Computed values

Compound; Symmetry; Theory; Result
ScMgNiPt; F-43m; r²SCAN; bulk elastic modulus 125 GPa
BaAu2As4; Fddd; r2SCAN+rVV10; "electric field gradient V_zz at Ba -3.95 ×10²¹ V/m²; η of the EFG at Ba 0.35; Ba quadrupolar coupling magnitude 22.5 MHz; highest NQR transition frequency for Ba 11.5 MHz; electric field gradient V_zz at As -16.7 ×10²¹ V/m²; η of the EFG at As 0.55"